DFT results

Task: estimate the r2SCAN+rVV10 result for Ba3CaLa8Se16 in P-4.
Answer: min ω_opt(Γ) 56 cm^-1 and max. Gamma-point phonon frequency (incl. LO/TO splitting) 212 cm^-1

Task: estimate the rev-vdW-DF2 result for a sheet of PbSnI6 in R3 (1-layer slab).
Answer: cleavage energy E_cl 0.2 J m-2

Q: What does r²SCAN give for RuSe2 in I-42d?
A: The net magnetic moment μ is 0.0 μB/atom.

Q: What does r²SCAN give for Ba2(O2)F2 in C2/m?
A: The ΔE vs. competing phases is 18 meV atom⁻¹.

Q: What does r2SCAN+rVV10 give for CdSb2O6 in P-31c?
A: The mass density is 7.13 g/cm³, the ΔE vs. competing phases is 131 meV atom⁻¹ and the crystal binding energy relative to isolated atoms is 4.14 eV atom⁻¹.

Q: What does r²SCAN give for BeSb2 in C2221?
A: The net magnetic moment μ is 0.0 μB/atom.

Task: estimate the r²SCAN result for BaCdOTe in Cmc21.
Answer: net magnetic moment μ 0.0 μB/atom

Task: estimate the r2SCAN, from the Fermi surface result for Pa14Ni8Cu42Al in P-6.
Answer: mean intraband plasma frequency 0.91 eV

Q: What does DD-r2SCANH with spin-orbit coupling give for BiGaO3 in R3c?
A: The difference between the lowest direct and fundamental band gaps (E_dir − E_g) in DD-r2SCANH is 0.18 eV.

Q: What does DFT-LDA give for rock salt MgSe in Fm-3m (applied [110]–[001] shear of +5.4%)?
A: The calculated VBM–CBM gap is 1.4 eV.
In the lab, unstrained MgSe (zinc blende, F-43m) shows a band gap of 4.05 eV (300 K).

Q: What does PET-OMat-S (machine-learned potential) give for body-centered cubic Li ((111) plane strained biaxially by -1.5%)?
A: The elastic strain energy is 0.834 meV atom⁻¹ and the average in-plane stress (tensile positive) is -0.445 GPa.

Task: estimate the PET-OMAD-S+D3(BJ) (machine-learned potential) result for a substitutional Ge impurity at the Ga site (GeGa) (next to 3 As and 1 P) in CuPt-ordered Ga2PAs (substituted fraction x = 1/14).
Answer: substitutional energy 0.6 eV